formula  space group  functional  result
SnGeSi4  Cm  r2SCAN  volume of the unit cell (12 atoms) 271.7 Å³
TiSi  Fm-3m  PW91  unit-cell volume 133.1 Å³; number of formula units Z 4
Ca4TeS3  Pm-3m  r2SCAN  volume of the conventional unit cell 205.2 Å³; number of formula units Z 1
Ba3Al2Ge4  C2/m  PBEsol  unit cell volume 474.7 Å³; number of formula units Z 2
Rb2Sn2O3  R-3m  PBE  cell volume V (hexagonal axes) 516.9 Å³; number of atoms in the cell 21; volume per atom 24.61 Å³
InAl3P2As2  Cmm2  LDA  conventional cell volume (16 atoms) 356.0 Å³
Cu3Co9O16  P-4m2  r2SCAN+U  cell volume V (28 atoms) 260.1 Å³; volume per atom 9.290 Å³
La2RuAgC  P4/mmm  LAK  conventional cell volume 117.5 Å³; number of formula units Z 1
Cu4O3  I41/amd  r2SCAN  cell volume 331.2 Å³; number of atoms in the cell 28
NaSnSb  R3m  PBEsol  unit cell volume (hexagonal axes, Z = 3) 282.0 Å³
ordered FeSCl0.5I0.5  Pmm2  rev-vdW-DF2  unit cell volume 119.9 Å³; number of atoms in the cell 6
ordered FeTe0.75Se0.25S  Cm  PET-OMat-S (machine-learned potential)  unit-cell volume (24 atoms) 418.5 Å³; volume per atom 17.44 Å³
Mo2FePt9  P4/mmm  HSE12  unit-cell volume (Z = 1) 180.8 Å³
SiGe  P3m1  PET-OMAD-S (machine-learned potential)  conventional cell volume 127.6 Å³; number of formula units Z 3
TaNbN2  Pmma  PBE  unit cell volume 85.75 Å³; number of formula units Z 2; volume per atom 10.72 Å³
CaIn2O4 (calcium indium oxide)  R-3m  rev-vdW-DF2  cell volume V (hexagonal axes, Z = 3) 315.7 Å³
Ca2Pd5Au12  R-3m  r2SCAN  volume of the unit cell (hexagonal axes, 57 atoms) 1067 Å³
Nb2WVO8  Cmm2  SevenNet-l3i5 (machine-learned potential)  volume of the conventional unit cell 292.6 Å³; number of formula units Z 2; volume per atom 12.19 Å³
CuIn4AlSe8  P-42m  r2SCAN+rVV10  volume of the unit cell (14 atoms) 375.6 Å³
Al2AsSb  P-4m2  PBE  unit cell volume (4 atoms) 106.7 Å³
NdPdSn  P-62m  BEEF-vdW  unit-cell volume (9 atoms) 214.5 Å³
HfNb2AlC2  P63/mmc  PET-OMAD-S (machine-learned potential)  unit cell volume 164.2 Å³; number of atoms in the cell 12; volume per atom 13.68 Å³
Zr2Zn3Si  Pmm2  r2SCAN  volume of the unit cell (Z = 1) 99.76 Å³
ordered Hf2Ni2Al0.5Ga0.5Sb  I-4  PBEsol  unit cell volume 419.5 Å³; number of atoms in the cell 24
NbSnSe2Te2  P2/m  PBE  unit cell volume (Z = 1) 175.3 Å³
Cs3Rb5Te4  Pm  PET-OMat-S+D3(BJ) (machine-learned potential)  unit cell volume (12 atoms) 569.4 Å³
ordered MgTe0.5S0.5  Cmmm  SOGGA  cell volume (16 atoms) 455.4 Å³
clinopyroxene CaFeSi2O6  -  HSE06  unit-cell volume (Z = 4) 454.8 Å³; volume per atom 11.37 Å³
KNa2AgO2  I4mm  PBEsol+D4  unit cell volume 214.9 Å³; number of formula units Z 2
Ti2BN  Cmcm  r2SCAN  conventional cell volume 161.4 Å³; number of formula units Z 4
ordered In2STe1.5Se0.5  P1  r2SCAN  unit cell volume (10 atoms) 328.8 Å³
Ga4B3P7  Cm  PET-OMat-S+D3(BJ) (machine-learned potential)  conventional cell volume 446.9 Å³; number of formula units Z 2; volume per atom 15.96 Å³